Na3NdAc2Se6 (C2/m)
functional: r²SCAN+rVV10
electron effective mass mn* (density of states): 1.1 mₑ
effective density of states for electrons at T = 300 K: 2.7e+19 cm⁻³
spacing of the two lowest CBs: 0.45 eV
effective hole mass: 1.4 mₑ
density of states effective mass of holes: 3.5 mₑ
effective density of states in the valence band at 300 K: 1.6e+20 cm⁻³